NdCuSb2 [P4/nmm]
functional: r²SCAN, with independent particles
film's extinction coefficient k at 365 nm: 3.00
film's refractive index n at 365 nm: 2.67

LaCuZn [Imma]
functional: r²SCAN, with independent particles
film's extinction coefficient k at 365 nm: 2.69
film's refractive index n at 365 nm: 1.66

Lu2Mo4O15 [P21/c]
functional: r²SCAN with the gap of HSE06, with independent particles
film's extinction coefficient k at 365 nm: 0.00
film's refractive index n at 365 nm: 2.17

Ti2GaSi3 [C2]
functional: r²SCAN, with independent particles
film's extinction coefficient k at 365 nm: 2.27
film's refractive index n at 365 nm: 3.54

GaIrO4 [I41md]
functional: r²SCAN, with independent particles
film's extinction coefficient k at 365 nm: 0.67
film's refractive index n at 365 nm: 1.95

Pb4Cu2Se3S2 [C2/m]
functional: r²SCAN with the gap of HSE06, with independent particles
film's extinction coefficient k at 365 nm: 2.41
film's refractive index n at 365 nm: 4.43